r2SCAN with HSE06 band edges gives a Ge_Ti center in monoclinic TiGe₂O₆ [C2/c, #15] (remark: further charges may be stable) a ZPL energy for electron capture by the +1 charge state of 4.13 eV, a relaxation energy for electron capture in charge state +1 of 1.38 eV, a ⟨ħω⟩ (e⁻ capture, initial q = +1) of 53 meV, a lower-bound estimate of the Huang–Rhys parameter S for electron trapping in charge state +1 of 26.1, a classical energy barrier to non-radiative electron capture by the defect in charge state +1 of 1.38 eV and a photoluminescence peak energy for radiative recombination of a conduction-band electron with the defect in charge state +1 of 2.75 eV.
HSE06 fit to orders predicts that cubic nickel orthogermanate [Fd-3m, #227] (transition: Néel) has a θ_CW (HSE06, fit to magnetic configurations) of 13 K. In experiments on it, the Curie-Weiss temperature is -200 K (spinel, approximate, Curie-Weiss fit above 900 K, magnetic susceptibility).
HSE06 gives a nearest-neighbor N_O–Mg_Zn pair in monoclinic indium gallium zinc oxide [P2/m, #10] (chemically ordered alloy) (remark: Mg_Zn–N_O(+5) has rearranged away from the named sites; Mg_Zn–N_O(+5) may not be converged; shallow levels aren't counted) a most positive stable charge state of 5 e.
r2SCAN predicts that LiMgAlH6 [R3] has a V/N of 9.3 A^3/atom.
r2SCAN with HSE06 band edges gives a V_F center in orthorhombic Sr₅CaAl₂O₈F₂ [Fmm2, #42] an E(0/+) - E_VBM of 3.49 eV, an E_CBM - E(0/+) of 2.50 eV, an E(-/0) - E_VBM of 4.82 eV and an E_CBM - E(-/0) of 1.18 eV.
r2SCAN+U+rVV10 gives monoclinic MnGeBr₄ [C2/m, #12] a pressure coefficient of the band gap dE_g/dP of -53.8 meV/GPa, a calculated band gap volume deformation potential of 1.03 eV, a calculated V(∂E_g^dir/∂V) of 0.93 eV, a d ln μ/d ln V of the magnetic moment μ of 0.01 and an inverse volume compressibility of 19.1 GPa.
r2SCAN + SOC gives orthorhombic CrRh₆Zn₅ [Cmmm, #65] a magnetocrystalline anisotropy energy per unit volume of 0.25 MJ/m³, a magneto-crystalline anisotropy energy E_MCA of 0.25 meV per magnetic atom and a spin magnetization μ₀M of 0.17 T.
r2SCAN+U gives α-chromic oxide (at T = 600 K) a phonon thermal conductivity along the a axis of 21 W/m-K, a LTC along the b-axis of 21 W/m-K and a c-axis lattice thermal conductivity of 26 W/m-K.
PET-OMat-S+D3(BJ) (machine-learned potential) gives monoclinic ordered In₁.₅Al₀.₅S₃ [Cm, #8] a V/N of 22.1 A^3/atom.
r2SCAN + SOC gives ScNb2Co9 [R-3m] a magnetocrystalline anisotropy energy per unit volume of 3.64 MJ/m³, a magneto-crystalline anisotropy energy E_MCA of 0.39 meV per magnetic atom, a magnetocrystalline anisotropy field μ₀H_A of 8.5 T, a magnetic hardness parameter κ of 2.00, an upper bound on (BH)_max of 228 kJ/m³ and a spin magnetization μ₀M of 1.07 T.
r2SCAN predicts that monoclinic Ba₃Au₃Al [C2/m, #12] has a density of states at the Fermi level with spin-orbit coupling of 0.63 per eV per atom.
r2SCAN predicts that Na2GeTeO6 [P-31c] has a shortest Ge–O distance of 1.90 Å, a shortest Te–O distance of 1.94 Å and a shortest Na–O distance of 2.28 Å.
HSE06 + SOC gives holes in monoclinic Cu₃AsSeS₃ [Cm, #8] a maximum PF/τ at 300 K with a Seebeck coefficient of at least 100 μV/K in magnitude of 15 ×10¹⁰ W/(m K² s).
r2SCAN with HSE06 band edges predicts that a N_O center in γ-C2S [Pnma, #62] (Wyckoff 4c, x = 0.41, y = 0.25, z = 0.25) has an E(0/+) - E_VBM of 1.12 eV, an E_CBM - E(0/+) of 4.81 eV, an E(-/0) - E_VBM of 2.83 eV and an E_CBM - E(-/0) of 3.10 eV.
r2SCAN+rVV10 gives Mn3Sb4(N2H4)2(OH)2S8 [P-1] (remark: without LO-TO splitting) a highest Γ-point phonon frequency of 3506 cm-1.
r2SCAN+rVV10 predicts that amorphous IZO (In:Zn = 73:27) (remark: a learned potential made the glass) has a harmonic heat capacity at 500 K of 0.439 J/g·K and a harmonic heat capacity at 600 K of 0.450 J/g·K.